{"formula": "Th2SbN2", "sg": "I4/mmm, #139", "xc": "r²SCAN", "N(E_F) including spin-orbit coupling [per eV per atom]": 0.19}
{"formula": "Sr4UN4", "sg": "C2/m, #12", "xc": "r²SCAN+rVV10", "N(E_F) including spin-orbit coupling [per eV per atom]": 0.20}
{"formula": "NpB2C", "sg": "R-3m, #166", "xc": "r²SCAN", "N(E_F) including spin-orbit coupling [per eV per atom]": 0.32}
{"formula": "CrNi6Sb", "sg": "P4/mmm, #123", "xc": "r²SCAN", "N(E_F) including spin-orbit coupling [per eV per atom]": 0.85}
{"formula": "La2Ir3CuSi4", "sg": "P-4m2", "xc": "r²SCAN", "N(E_F) including spin-orbit coupling [per eV per atom]": 0.50, "E_coh (SOC) [eV atom⁻¹]": 5.87}
{"formula": "Ba2AuAl6Si4", "sg": "R-3m, #166", "xc": "r²SCAN", "N(E_F) including spin-orbit coupling [per eV per atom]": 0.16}
{"formula": "ZnSbF6", "sg": "R-3, #148", "xc": "r²SCAN", "N(E_F) including spin-orbit coupling [per eV per atom]": 0.30}
{"formula": "Ca2Ni4PtAs3", "sg": "P-4m2, #115", "xc": "r²SCAN", "N(E_F) including spin-orbit coupling [per eV per atom]": 0.71}